{"formula": "BiGaZr₆", "sg": "No. 200", "xc": "DFT-r2SCAN", "V_zz(Zr) [×10²¹ V/m²]": 8.59, "quadrupole asymmetry parameter for zirconium": 0.46, "Zr quadrupolar coupling magnitude [MHz]": 36.6, "highest ν_NQR(Zr) [MHz]": 10.6, "V_zz(Ga) [×10²¹ V/m²]": 0.00, "V_zz(Bi) [×10²¹ V/m²]": 0.00}
{"formula": "MgScGe₂", "sg": "No. 123", "xc": "DFT-r2SCAN", "V_zz(Sc) [×10²¹ V/m²]": -0.57, "quadrupole asymmetry parameter for scandium": 0.00, "Sc quadrupolar coupling magnitude [MHz]": 3.04, "highest ν_NQR(Sc) [MHz]": 0.652, "V_zz(Mg) [×10²¹ V/m²]": 0.55, "quadrupole asymmetry parameter for magnesium": 0.00}
{"formula": "InAuTi₆", "sg": "No. 200", "xc": "DFT-r2SCAN", "V_zz(Ti) [×10²¹ V/m²]": 2.72, "quadrupole asymmetry parameter for titanium": 0.80, "Ti quadrupolar coupling magnitude [MHz]": 16.2, "highest ν_NQR(Ti) [MHz]": 3.24, "V_zz(In) [×10²¹ V/m²]": -0.11, "quadrupole asymmetry parameter for indium": 0.67}
{"formula": "Cu₆Y₂LaBa₃O₁₄", "sg": "No. 42", "xc": "DFT-r2SCAN", "V_zz(La) [×10²¹ V/m²]": 5.19, "quadrupole asymmetry parameter for lanthanum": 0.36, "La quadrupolar coupling magnitude [MHz]": 25.9, "highest ν_NQR(La) [MHz]": 5.47}
{"formula": "PaK₂RbF₈", "sg": "No. 119", "xc": "DFT-r2SCAN", "V_zz(F) [×10²¹ V/m²]": 5.05, "quadrupole asymmetry parameter for fluorine": 0.09}
{"formula": "GaCu", "sg": "No. 191", "xc": "DFT-r2SCAN", "V_zz(Cu) [×10²¹ V/m²]": -2.77, "quadrupole asymmetry parameter for copper": 0.39, "Cu quadrupolar coupling magnitude [MHz]": 14.7, "highest ν_NQR(Cu) [MHz]": 7.54}
{"formula": "GaZn₂Pt₄Ti", "sg": "No. 123", "xc": "DFT-r2SCAN", "V_zz(Ti) [×10²¹ V/m²]": 0.05, "quadrupole asymmetry parameter for titanium": 0.00, "Ti quadrupolar coupling magnitude [MHz]": 0.327, "highest ν_NQR(Ti) [MHz]": 0.070, "V_zz(Ga) [×10²¹ V/m²]": 1.60, "quadrupole asymmetry parameter for gallium": 0.00}
{"formula": "Ga₂YBO₆", "sg": "No. 15", "xc": "DFT-r2SCAN", "V_zz(B) [×10²¹ V/m²]": -0.34, "quadrupole asymmetry parameter for boron": 0.20, "B quadrupolar coupling magnitude [MHz]": 0.334, "highest ν_NQR(B) [MHz]": 0.168}